DFT results

With r²SCAN, we obtain for ZrB3 (space group P6/mmm) a net moment m per formula unit of 0.00 Bohr magnetons. Calculations on Y2Mg2O5 (space group #164) with r²SCAN yield a net moment m per formula unit of 0.00 Bohr magnetons. With r²SCAN, we obtain for CrNi2Rh (space group #123) (remark: doubtful) a net moment m per formula unit of 1.39 Bohr magnetons. With HSE, we obtain for Si2(NH3)O4 (space group R3) a net moment m per formula unit of 0.00 Bohr magnetons. Calculations on Mn4TiN4 (space group P-43m) with r²SCAN yield a net moment m per formula unit of 10.00 Bohr magnetons. Calculations on RbLu2F7 (space group #65) with r²SCAN+rVV10 yield a net moment m per formula unit of 0.00 Bohr magnetons. With r²SCAN+rVV10, we obtain for Sb2Te3 (space group I-43d) a net moment m per formula unit of 0.00 Bohr magnetons. With r²SCAN+U, we obtain for Cr4O7 (space group #2) a net moment m per formula unit of 10.00 Bohr magnetons. With GGA-PBE, we obtain for CaRh2BeB2 (space group #65) a net moment m per formula unit of 0.00 Bohr magnetons. With r²SCAN, we obtain for Ag2In2SiS6 (space group #9) a net moment m per formula unit of 0.00 Bohr magnetons. Calculations on Hf3ZrC4 (space group R-3m) with r²SCAN yield a net moment m per formula unit of 0.00 Bohr magnetons. With r²SCAN, we obtain for MnNi3Pt4 (space group #51) a net moment m per formula unit of 7.87 Bohr magnetons. With r²SCAN, we obtain for Sc6SeO12 (space group #148) a net moment m per formula unit of 0.00 Bohr magnetons. Calculations on Ni3Pd (space group C2/m) with r²SCAN yield a net moment m per formula unit of 2.7 Bohr magnetons. Calculations on Cs4ReO5 (space group #79) with r²SCAN+rVV10 yield a net moment m per formula unit of 1.0 Bohr magnetons. Calculations on MgGe2As2Se2 (space group #166) with r²SCAN+rVV10 yield a net moment m per formula unit of 0.00 Bohr magnetons.